crystal	symmetry	method	remark	result
L21 SnNbNi<sub>2</sub>	-	optB86b-vdW	-	conventional cell volume (16 atoms) 233.4 Å³; volume per atom 14.59 Å³
rhombohedral RuFrF<sub>6</sub>	R-3, #148	SCAN+rVV10	doubtful	cell volume (hexagonal axes) 435.3 Å³; number of atoms in the cell 24
HfZr2WI12	R-3m	GGA-PBEsol	-	cell volume (hexagonal axes) 2118 Å³; number of formula units Z 3; volume per atom 44.12 Å³
trigonal ThNa<sub>2</sub>Br<sub>6</sub>	P-31m, #162	r²SCAN+D3(BJ)-ATM	-	unit cell volume 299.5 Å³; number of atoms in the cell 9
tetragonal Cd<sub>3</sub>AuBa	I4mm, #107	HSE	-	cell volume (10 atoms) 276.7 Å³
monoclinic La<sub>6</sub>Sb<sub>2</sub>BiAs<sub>3</sub>	C2, #5	GGA-PBEsol	-	cell volume 749.9 Å³; number of atoms in the cell 24
monoclinic AlGa<sub>2</sub>As<sub>3</sub>	Cm, #8	PET-OMat-S+D3(BJ) (machine-learned potential)	-	volume of the conventional unit cell (Z = 4) 549.3 Å³
rhombohedral NaBiS<sub>2</sub> (sodium bismuth disulfide)	R-3m, #166	LDA	-	cell volume (hexagonal axes, 12 atoms) 273.5 Å³
Sr2CaAg	P4mm	MS-B86bl	-	unit-cell volume (Z = 1) 163.4 Å³; volume per atom 40.86 Å³
cubic ZrGe (zirconium monogermanide)	Fm-3m, #225	GGA-PBE	-	unit-cell volume 165.7 Å³; number of formula units Z 4; volume per atom 20.71 Å³
BaMn3S4	P2/c	r²SCAN	-	volume of the unit cell (16 atoms) 405.1 Å³
tetragonal MoCrNb<sub>4</sub>B<sub>4</sub>	P4/m, #83	OFR2	-	cell volume V 117.0 Å³; number of atoms in the cell 10
trigonal AlGa<sub>2</sub>PAs<sub>2</sub>	P3m1, #156	GGA-PBEsol	-	unit cell volume 131.4 Å³; number of atoms in the cell 6
Mg2Ni2Ga3	C2/m	GGA-PBEsol	-	cell volume V (Z = 2) 211.8 Å³
monoclinic ZnCdMg<sub>2</sub>O<sub>4</sub>	Cm, #8	MACE-MPA-0+D3(BJ) (machine-learned potential)	-	cell volume V 207.6 Å³; number of formula units Z 2
cubic AlZnHgSc	F-43m, #216	TM	-	unit cell volume (Z = 4) 286.4 Å³; volume per atom 17.90 Å³
monoclinic W<sub>4</sub>ThLa<sub>2</sub>PbO<sub>14</sub>	C2/m, #12	r²SCAN+U	-	cell volume 600.6 Å³; number of atoms in the cell 44
rhombohedral FeThH<sub>6</sub>	R-3m, #166	r²SCAN	-	volume of the conventional unit cell (hexagonal axes) 186.0 Å³; number of formula units Z 3
Cs2ReF6	P-3m1	r²SCAN	-	unit cell volume (Z = 1) 169.7 Å³
monoclinic CoSO<sub>4</sub>·H<sub>2</sub>O	C2/c, #15	r²SCAN+rVV10	-	volume of the unit cell 344.2 Å³; number of atoms in the cell 36; volume per atom 9.560 Å³
trigonal BiCuC<sub>2</sub>O<sub>6</sub>	P3<sub>1</sub>21, #152	r²SCAN+rVV10	-	conventional cell volume (Z = 3) 340.8 Å³; volume per atom 11.36 Å³
orthorhombic FeMnF<sub>5</sub>	Cmcm, #63	r²SCAN+U	-	unit cell volume (Z = 4) 376.6 Å³
CoPdZn2	P4/mmm	r²SCAN	-	cell volume V (Z = 1) 50.66 Å³
epsilon-FeSi-type nickel monosilicide	-	optB88-vdW	-	cell volume V 94.17 Å³; number of atoms in the cell 8; volume per atom 11.77 Å³